{"compound": "TaVO4(11-1)", "space_group": "No. 13", "method": "r²SCAN+rVV10", "E_vac − E_VBM [eV]": 5.0}
{"compound": "VSbO5", "space_group": "C2/c", "system": "(11-1) surface, ending in half a plane of Sb over O, from the bulk band edges", "method": "DFT (r2SCAN)", "E_vac − E_VBM [eV]": 7.3}
{"compound": "tetragonal sodium tetrahydroaluminate(001)", "system": "outermost layer 2 H, subsurface NaAl, from the bulk band edges", "method": "hybrid DFT (HSE06)", "E_vac − E_VBM [eV]": 7.2}
{"compound": "olivine-type NaHoGeO4(010)", "system": "outermost layer a half layer of Na, subsurface O, from the bulk band edges", "method": "hybrid DFT (HSE06)", "remark": "4f levels left out", "E_vac − E_VBM [eV]": 7.3}
{"compound": "C8H12MgN2O8(010)", "space_group": "No. 14", "system": "outermost layer O (out of CO), subsurface O, a half layer of H, C (out of CO), 2 C, 2 H, CH3ON, MgO2, CH3ON, 2 H, 2 C, CO, O, 2 H, O, CO and 2 C, from the bulk band edges", "method": "r²SCAN+rVV10", "E_vac − E_VBM [eV]": 8.2}
{"compound": "SrGaMoO5(110)", "space_group": "No. 15", "system": "outermost layer O, subsurface Sr, from the bulk band edges", "method": "r²SCAN+U", "E_vac − E_VBM [eV]": 4.3}
{"compound": "α-cristobalite silicon(IV) oxide(001)", "space_group": "No. 92", "system": "7.0 Å thick film", "method": "r²SCAN-L", "E_vac − E_VBM [eV]": 8.0, "lab value": "SiO2 (amorphous): surface ionisation energy 9.4 eV"}
{"compound": "GeTe2", "space_group": "I-42d", "system": "(101) surface, ending in half a plane of Te over Te and Ge, from the bulk band edges", "method": "r²SCAN+rVV10", "E_vac − E_VBM [eV]": 4.9}